Ba(AsF6)2 (space group P1) by r²SCAN and r²SCAN+rVV10 => frequency of the highest polar LO mode 784 1/cm